DFT results

According to r2SCAN + SOC, Be2SnSiAs4 in I-4 (remark: The undoped crystal's own electrons and holes change the coefficient by 10 μV/K or more up to 10¹⁸ per cm³ at 900 K, and the second set's often at heavier doping and lower temperature too. Those values hang on the gap, and on giving electrons and holes the same relaxation time. r2SCAN usually makes a gap too narrow. HSE06 gives these bands a gap of 1.20 eV) has an intrinsic Seebeck coefficient at 600 K of 19 μV/K and an intrinsic Seebeck coefficient at 900 K of 43 μV/K.
At the HSE level, BaNbF6 in R-3m shows a calculated min. direct gap of 2.33 eV.
According to r²SCAN, BaAu4Bi in F-43m has a Ba 5d projected DOS at the Fermi level (states/eV per Ba atom) of 0.21, an Au 5d projected DOS at the Fermi level (states/eV per Au atom) of 0.056, a Bi 6s projected DOS at the Fermi level (states/eV per Bi atom) of 0.053 and a Bi 6p projected DOS at the Fermi level (states/eV per Bi atom) of 0.59.
According to r2SCAN+rVV10, a cubic lanthanum antimonide (100)/fluorite calcium fluoride (111) stack (remark: this method failed a lab check: work of separation) has a work of interfacial separation of 0.534 J m⁻².
At the r²SCAN level, ordered Sc0.5Ga0.5N in P2/m shows a formation enthalpy of -1.14 eV/atom.
According to r²SCAN, Mg3Ni2In4 in C2/m has a g(E_F) of 0.40 per eV per atom.
At the r²SCAN level, CaAuSi2 in P2_1/m shows a G-modulus of 47.0 GPa, a Young's modulus of 120 GPa, a ν of 0.27, a D_calc of 6.22 g/cc, a bulk modulus of 87.1 GPa and a universal anisotropy index (5G_V/G_R + K_V/K_R − 6) of 0.24.
According to r2SCAN+rVV10 with HSE06 band edges, a nickel ditelluride contact to ML tungsten disulfide (remark: this method failed a lab check: a barrier's change between two contacts, against spectra) has an n-type barrier height of 0.842 eV and a p-type barrier height of 1.224 eV.
At the HSE level, β-KrF2 shows a calculated min. direct gap of 5.11 eV.
At the r²SCAN level, LaSi2P6 in Cmc2_1 shows an electron effective mass m* of 1.20 m_0.
At the r2SCAN+rVV10 level, RbAgHg2Br6 in C2/c shows an E above hull of 78 meV/atom, a cohesive energy E_c of 2.19 eV/atom, a D_calc of 5.18 g/cc and a formation enthalpy with spin-orbit coupling of -0.747 eV/atom.
At the r2SCAN+rVV10 level, P21/m ZrS3(001) on R-3m GeSb2Te4(0001) shows a work of interfacial separation of 0.29 J m⁻², a smallest cross-interface atomic separation of 3.75 Å and an interface dipole barrier of 0.05 eV.
At the r²SCAN level, HfTaCo4 in F-43m shows a colour parameter L* of 82, an a* of 2, a b* coordinate in CIELAB colour space of 0.00 and a chroma C* of 2.
At the r²SCAN level, Cd3Te2S in Imm2 shows a cell volume per atom of 31.6 Å^3/atom.
At the SevenNet-0+D3(BJ) (machine-learned potential) level, LaScGe2O7 in C2 shows a shear modulus (VRH average) of 44.25 GPa, a Hill-averaged Young's modulus of 117.2 GPa, a Poisson's ratio ν_H in the Hill approximation of 0.324, a longitudinal wave velocity of the polycrystalline aggregate of 5.939 km/s, a v_t (polycrystal) of 3.028 km/s and a θ_D from the mean sound velocity of 421.1 K.
At the r2SCAN+rVV10 level, YInW2N6 in P2_1/m shows a cell volume per atom of 13.5 Å^3/atom.